Calculated properties

ZrSe2 [P2_1/m] | r2SCAN | phonon cutoff frequency 261 cm⁻¹ | highest zone-centre LO frequency 261 cm⁻¹ | centroid of the phonon DOS 153 cm⁻¹ | Debye temperature θ_D from the average phonon frequency 293 K | largest gap in the phonon spectrum 0 cm⁻¹ | vibrational zero-point energy 28.4 meV per atom